BiSn₂Zn [No. 160]; r2SCAN+rVV10; electric field gradient Vzz at Zn: 3.28 ×10²¹ V/m²; zinc electric field gradient (EFG) asymmetry parameter: 0.00; size of the Zn NMR quadrupolar coupling CQ: 9.69 MHz; frequency of the uppermost Zn NQR line: 2.91 MHz; electric field gradient Vzz at Bi: 19.3 ×10²¹ V/m²; bismuth electric field gradient (EFG) asymmetry parameter: 0.00
Cu₃CaCs₂F₁₂ [No. 166]; DFT-r2SCAN; electric field gradient Vzz at Cs: -1.40 ×10²¹ V/m²; cesium electric field gradient (EFG) asymmetry parameter: 0.39; size of the Cs NMR quadrupolar coupling CQ: 0.116 MHz; frequency of the uppermost Cs NQR line: 0.024 MHz; electric field gradient Vzz at Ca: 2.41 ×10²¹ V/m²; calcium electric field gradient (EFG) asymmetry parameter: 0.02
Mo₄Sc [No. 87]; DFT-r2SCAN; electric field gradient Vzz at Sc: 1.11 ×10²¹ V/m²; scandium electric field gradient (EFG) asymmetry parameter: 0.00; size of the Sc NMR quadrupolar coupling CQ: 5.89 MHz; frequency of the uppermost Sc NQR line: 1.26 MHz; electric field gradient Vzz at Mo: 4.62 ×10²¹ V/m²; molybdenum electric field gradient (EFG) asymmetry parameter: 0.71
WF₅ [No. 15]; r2SCAN+U+rVV10; electric field gradient Vzz at W: 44.2 ×10²¹ V/m²; tungsten electric field gradient (EFG) asymmetry parameter: 0.98
Gd2Ru2Ir3B4 [Fmmm]; DFT-r2SCAN; electric field gradient Vzz at Gd: -17.6 ×10²¹ V/m²; gadolinium electric field gradient (EFG) asymmetry parameter: 0.93; size of the Gd NMR quadrupolar coupling CQ: 539 MHz; frequency of the uppermost Gd NQR line: 306 MHz; electric field gradient Vzz at Ru: 6.60 ×10²¹ V/m²; ruthenium electric field gradient (EFG) asymmetry parameter: 0.51
PdLa₄Te₃ [No. 65]; r2SCAN+rVV10; electric field gradient Vzz at Pd: -14.5 ×10²¹ V/m²; palladium electric field gradient (EFG) asymmetry parameter: 0.24; size of the Pd NMR quadrupolar coupling CQ: 231 MHz; frequency of the uppermost Pd NQR line: 68.4 MHz
Pd2HfF8 [C2/m]; DFT-r2SCAN; electric field gradient Vzz at Hf: 16.3 ×10²¹ V/m²; hafnium electric field gradient (EFG) asymmetry parameter: 0.18; size of the Hf NMR quadrupolar coupling CQ: 1329 MHz; frequency of the uppermost Hf NQR line: 284 MHz
GaAu₂Sr [No. 62]; DFT-r2SCAN; electric field gradient Vzz at Sr: -3.43 ×10²¹ V/m²; strontium electric field gradient (EFG) asymmetry parameter: 0.81; size of the Sr NMR quadrupolar coupling CQ: 25.3 MHz; frequency of the uppermost Sr NQR line: 3.98 MHz; electric field gradient Vzz at Ga: 5.85 ×10²¹ V/m²; gallium electric field gradient (EFG) asymmetry parameter: 0.16
Ba2CaPo3 [P-3m1]; r2SCAN+rVV10; electric field gradient Vzz at Ba: -1.06 ×10²¹ V/m²; barium electric field gradient (EFG) asymmetry parameter: 0.00; size of the Ba NMR quadrupolar coupling CQ: 6.05 MHz; frequency of the uppermost Ba NQR line: 3.03 MHz; electric field gradient Vzz at Ca: 0.45 ×10²¹ V/m²; calcium electric field gradient (EFG) asymmetry parameter: 0.00
Cr₂CdSeS₃ [No. 44]; DFT-r2SCAN; electric field gradient Vzz at Se: 4.47 ×10²¹ V/m²; selenium electric field gradient (EFG) asymmetry parameter: 0.10
Ti2WFe5B2 [P4/mbm]; DFT-r2SCAN; electric field gradient Vzz at B: -0.11 ×10²¹ V/m²; boron electric field gradient (EFG) asymmetry parameter: 0.17; size of the B NMR quadrupolar coupling CQ: 0.104 MHz; frequency of the uppermost B NQR line: 0.052 MHz
IrHfSc₂ [No. 63]; DFT-r2SCAN; electric field gradient Vzz at Sc: -2.64 ×10²¹ V/m²; scandium electric field gradient (EFG) asymmetry parameter: 0.65; size of the Sc NMR quadrupolar coupling CQ: 14.0 MHz; frequency of the uppermost Sc NQR line: 2.87 MHz; electric field gradient Vzz at Hf: -20.7 ×10²¹ V/m²
NbTiZr₂O [No. 123]; DFT-r2SCAN; electric field gradient Vzz at O: -2.17 ×10²¹ V/m²; oxygen electric field gradient (EFG) asymmetry parameter: 0.00; size of the O NMR quadrupolar coupling CQ: 1.34 MHz; frequency of the uppermost O NQR line: 0.403 MHz
IrY₂O₆ [No. 14]; DFT-r2SCAN; electric field gradient Vzz at Y: -8.33 ×10²¹ V/m²; yttrium electric field gradient (EFG) asymmetry parameter: 0.81
Cr₂₁Mo₂C₆ [No. 225]; DFT-r2SCAN; electric field gradient Vzz at Mo: -0.60 ×10²¹ V/m²; molybdenum electric field gradient (EFG) asymmetry parameter: 0.78; size of the Mo NMR quadrupolar coupling CQ: 0.319 MHz; frequency of the uppermost Mo NQR line: 0.088 MHz; electric field gradient Vzz at C: 0.49 ×10²¹ V/m²; carbon electric field gradient (EFG) asymmetry parameter: 0.23
TlSrPS4 [Pnma]; r2SCAN+rVV10; electric field gradient Vzz at P: -0.32 ×10²¹ V/m²; phosphorus electric field gradient (EFG) asymmetry parameter: 0.28
SnPdRhTi [No. 119]; DFT-r2SCAN; electric field gradient Vzz at Ti: 1.76 ×10²¹ V/m²; titanium electric field gradient (EFG) asymmetry parameter: 0.00; size of the Ti NMR quadrupolar coupling CQ: 10.5 MHz; frequency of the uppermost Ti NQR line: 2.25 MHz; electric field gradient Vzz at Rh: -2.23 ×10²¹ V/m²; rhodium electric field gradient (EFG) asymmetry parameter: 0.00
Gd2IrPb [P4/mmm]; DFT-r2SCAN; electric field gradient Vzz at Gd: -2.53 ×10²¹ V/m²; gadolinium electric field gradient (EFG) asymmetry parameter: 0.00; size of the Gd NMR quadrupolar coupling CQ: 77.7 MHz; frequency of the uppermost Gd NQR line: 38.8 MHz; electric field gradient Vzz at Pb: -41.7 ×10²¹ V/m²; lead electric field gradient (EFG) asymmetry parameter: 0.00
Cr₂Ca₃Si₃O₁₂ garnet; r2SCAN+U; electric field gradient Vzz at Ca: -3.46 ×10²¹ V/m²; calcium electric field gradient (EFG) asymmetry parameter: 0.24; size of the Ca NMR quadrupolar coupling CQ: 3.41 MHz; frequency of the uppermost Ca NQR line: 0.727 MHz; electric field gradient Vzz at Cr: 0.95 ×10²¹ V/m²; chromium electric field gradient (EFG) asymmetry parameter: 0.00
AgIrMg₂ [No. 123]; DFT-r2SCAN; electric field gradient Vzz at Mg: 0.50 ×10²¹ V/m²; magnesium electric field gradient (EFG) asymmetry parameter: 0.00; size of the Mg NMR quadrupolar coupling CQ: 2.39 MHz; frequency of the uppermost Mg NQR line: 0.718 MHz; electric field gradient Vzz at Ag: -3.80 ×10²¹ V/m²; silver electric field gradient (EFG) asymmetry parameter: 0.00
ScCo2Ge2 [I4/mmm]; DFT-r2SCAN; electric field gradient Vzz at Sc: -0.96 ×10²¹ V/m²; scandium electric field gradient (EFG) asymmetry parameter: 0.00; size of the Sc NMR quadrupolar coupling CQ: 5.10 MHz; frequency of the uppermost Sc NQR line: 1.09 MHz; electric field gradient Vzz at Co: -1.48 ×10²¹ V/m²; cobalt electric field gradient (EFG) asymmetry parameter: 0.00
LaBaLiS₃ [No. 62]; r2SCAN+rVV10; electric field gradient Vzz at Li: 0.109 ×10²¹ V/m²; lithium electric field gradient (EFG) asymmetry parameter: 0.32; size of the Li NMR quadrupolar coupling CQ: 0.106 MHz; frequency of the uppermost Li NQR line: 0.054 MHz; electric field gradient Vzz at Ba: 2.64 ×10²¹ V/m²; barium electric field gradient (EFG) asymmetry parameter: 0.00
Zn₄YBa [No. 191]; DFT-r2SCAN; electric field gradient Vzz at Zn: 6.01 ×10²¹ V/m²; zinc electric field gradient (EFG) asymmetry parameter: 0.00; size of the Zn NMR quadrupolar coupling CQ: 17.7 MHz; frequency of the uppermost Zn NQR line: 5.32 MHz
ZnAgCa₂ [No. 123]; DFT-r2SCAN; electric field gradient Vzz at Zn: -0.35 ×10²¹ V/m²; zinc electric field gradient (EFG) asymmetry parameter: 0.00; size of the Zn NMR quadrupolar coupling CQ: 1.02 MHz; frequency of the uppermost Zn NQR line: 0.306 MHz
Sn₂PtHf₆ [No. 189]; DFT-r2SCAN; electric field gradient Vzz at Sn: 14.1 ×10²¹ V/m²; tin electric field gradient (EFG) asymmetry parameter: 0.00
ordered CsIn₀.₅Ga₀.₅Br₃ [No. 225]; r2SCAN+rVV10; electric field gradient Vzz at Cs: 0.00 ×10²¹ V/m²; electric field gradient Vzz at In: 0.00 ×10²¹ V/m²; electric field gradient Vzz at Ga: 0.00 ×10²¹ V/m²; electric field gradient Vzz at Br: 28.7 ×10²¹ V/m²; bromine electric field gradient (EFG) asymmetry parameter: 0.00; size of the Br NMR quadrupolar coupling CQ: 214 MHz
Ca3PCl3 [Pm-3m]; r2SCAN+rVV10; electric field gradient Vzz at Ca: -5.06 ×10²¹ V/m²; calcium electric field gradient (EFG) asymmetry parameter: 0.00; size of the Ca NMR quadrupolar coupling CQ: 5.00 MHz; frequency of the uppermost Ca NQR line: 1.07 MHz; electric field gradient Vzz at P: 0.00 ×10²¹ V/m²; electric field gradient Vzz at Cl: -4.82 ×10²¹ V/m²
C₉H₁₂BrN₃O₄S [No. 2]; r2SCAN+rVV10; electric field gradient Vzz at S: 6.62 ×10²¹ V/m²; sulfur electric field gradient (EFG) asymmetry parameter: 0.53; size of the S NMR quadrupolar coupling CQ: 11.1 MHz; frequency of the uppermost S NQR line: 5.81 MHz; electric field gradient Vzz at Br: 76.1 ×10²¹ V/m²; bromine electric field gradient (EFG) asymmetry parameter: 0.15
AgSrBa₄ [No. 15]; DFT-r2SCAN; electric field gradient Vzz at Sr: -1.88 ×10²¹ V/m²; strontium electric field gradient (EFG) asymmetry parameter: 0.40; size of the Sr NMR quadrupolar coupling CQ: 13.9 MHz; frequency of the uppermost Sr NQR line: 2.28 MHz; electric field gradient Vzz at Ag: -5.66 ×10²¹ V/m²; silver electric field gradient (EFG) asymmetry parameter: 0.81
CuBiKBr₅ [No. 15]; r2SCAN+rVV10; electric field gradient Vzz at K: 1.85 ×10²¹ V/m²; potassium electric field gradient (EFG) asymmetry parameter: 0.34; size of the K NMR quadrupolar coupling CQ: 2.70 MHz; frequency of the uppermost K NQR line: 1.37 MHz; electric field gradient Vzz at Bi: 17.3 ×10²¹ V/m²; bismuth electric field gradient (EFG) asymmetry parameter: 0.19
RuCoMg₂La₆ [No. 225]; DFT-r2SCAN; electric field gradient Vzz at La: 10.9 ×10²¹ V/m²; lanthanum electric field gradient (EFG) asymmetry parameter: 0.00; size of the La NMR quadrupolar coupling CQ: 54.2 MHz; frequency of the uppermost La NQR line: 11.6 MHz; electric field gradient Vzz at Mg: 0.00 ×10²¹ V/m²
PtRhNb [No. 63]; DFT-r2SCAN; electric field gradient Vzz at Nb: -1.04 ×10²¹ V/m²; niobium electric field gradient (EFG) asymmetry parameter: 0.09; size of the Nb NMR quadrupolar coupling CQ: 8.07 MHz; frequency of the uppermost Nb NQR line: 1.34 MHz; electric field gradient Vzz at Rh: -0.98 ×10²¹ V/m²